Computed values

When orthorhombic TiZr2TaN4 (space group Pmm2) is calculated with DFT (r2SCAN), the unit cell volume is 88.14 Å³ and the number of formula units Z is 1.
When trigonal Ag2NaKSe2 (space group P-3m1) is calculated with MS-PBEl, the unit cell volume (6 atoms) is 155.3 Å³ and the volume per atom is 25.88 Å³.
We ran DFT (PBEsol) on tetragonal In4TaTi5 (space group P4/mmm) and found that its unit cell volume is 183.0 Å³ and its number of formula units Z is 1.
When rhombohedral Co3NiSi4 (space group R3) is calculated with GFN1-xTB (tight binding), the unit cell volume (hexagonal axes) is 280.5 Å³ and the number of atoms in the cell is 24.
When trigonal MnGdNaF6 (space group P3) is calculated with DFT (PBE), the unit cell volume is 113.2 Å³ and the number of formula units Z is 1.
We ran MACE-MPA-0 (machine-learned potential) on rhombohedral Hf2ZnCdO6 (space group R3) and found that its unit cell volume (hexagonal axes) is 379.9 Å³ and its number of formula units Z is 3.
When kappa-Co3AlC (space group Pm-3m) is calculated with DFT (PBE), the unit cell volume is 51.29 Å³ and the number of atoms in the cell is 5.
When tetragonal Ga2NbTiAs2 (space group P4mm) is calculated with PET-OMAD-S (machine-learned potential), the unit cell volume is 98.91 Å³ and the number of atoms in the cell is 6.
We ran DFT (r2SCAN) on SI2 (space group P42nm) and found that its unit cell volume (Z = 2) is 234.5 Å³.
When trigonal Hf2LiCl6 (space group P-31m) is calculated with DFT (LDA), the unit cell volume is 179.0 Å³ and the number of formula units Z is 1.
When monoclinic GaN4 (space group C2/m) is calculated with hybrid DFT (HSE06), the unit cell volume (10 atoms) is 94.70 Å³.
When tetragonal Ag2TlCsI4 (space group P4/mcc) is calculated with r2SCAN+rVV10, the unit cell volume (16 atoms) is 569.6 Å³ and the volume per atom is 35.60 Å³.
We ran DFT (PBE) on hexagonal Ga2Cu3Y4Ge3 (space group P-6m2) and found that its unit cell volume is 240.2 Å³ and its number of formula units Z is 1.
When hexagonal SnRhTh (space group P-62m) is calculated with DFT (r2SCAN), the unit cell volume (Z = 3) is 203.4 Å³.
When orthorhombic AlCdCsP2 (space group Cccm) is calculated with r2SCANh, the unit cell volume (20 atoms) is 580.0 Å³.
When orthorhombic TlRbI2Br2 (space group Pnna) is calculated with hybrid DFT (HSE06), the unit cell volume is 1122 Å³, the number of formula units Z is 4 and the volume per atom is 46.73 Å³.
We ran DFT (LDA) on orthorhombic VCuSSe (space group Pmm2) and found that its unit cell volume is 75.80 Å³ and its number of formula units Z is 1.
We ran MACE-MPA-0 (machine-learned potential) on SrRuO3 (space group Cmcm) and found that its unit cell volume is 250.4 Å³ and its number of atoms in the cell is 20.
When rhombohedral dialuminum triselenide (space group R-3m) is calculated with rev-vdW-DF2, the unit cell volume (hexagonal axes) is 326.2 Å³, the number of formula units Z is 3 and the volume per atom is 21.75 Å³.
We ran DFT (r2SCAN) on Li2SnN2 (space group P-3m1) and found that its unit cell volume is 49.94 Å³ and its number of atoms in the cell is 5.
When monoclinic TiZr3N (space group C2/m) is calculated with DFT (PBEsol), the unit cell volume (20 atoms) is 353.5 Å³ and the volume per atom is 17.68 Å³.
When SnGe (space group F-43m) is calculated with rSCAN, the unit cell volume is 229.4 Å³, the number of formula units Z is 4 and the volume per atom is 28.68 Å³.
When niobium iron antimonide half-Heusler is calculated with SevenNet-l3i5 (machine-learned potential), the unit cell volume (12 atoms) is 212.7 Å³ and the volume per atom is 17.72 Å³.
When Mg3Hf2TiZr3Pd3 (space group Cmm2) is calculated with DFT (PBEsol) (remark: doubtful: it relaxed to a cell whose proportions differ from the given one's by over 8%), the unit cell volume (24 atoms) is 456.5 Å³.
When tetragonal NbTiCa2O6 (space group P4/mmm) is calculated with DFT (PBE), the unit cell volume (10 atoms) is 124.1 Å³.
We ran DFT (r2SCAN) on rhombohedral ordered Sn2.5Ge0.5C2 (space group R3m) and found that its unit cell volume (hexagonal axes, 30 atoms) is 552.7 Å³.
When orthorhombic KPSSe2 (space group Immm) is calculated with r2SCAN+SOC, the unit cell volume (Z = 4) is 584.0 Å³.
We ran HISS+SOC on orthorhombic AgLaSrSSe2 (space group Cmcm) and found that its unit cell volume (Z = 4) is 634.5 Å³ and its volume per atom is 26.44 Å³.
We ran DFT (r2SCAN) on trigonal Zn3Hg3SSe5 (space group P3m1) and found that its unit cell volume (Z = 1) is 306.4 Å³ and its volume per atom is 25.53 Å³.
We ran BLYP on Sc2HfCu2 (space group P-3m1) and found that its unit cell volume (5 atoms) is 99.90 Å³ and its volume per atom is 19.98 Å³.
We ran PET-OMAD-S (machine-learned potential) on LaCuCdAs2 (space group P3m1) and found that its unit cell volume (5 atoms) is 112.5 Å³.
We ran DFT (LDA) on tetragonal carbon dioxide (space group I-42d) and found that its unit cell volume is 88.51 Å³, its number of formula units Z is 4 and its volume per atom is 7.376 Å³.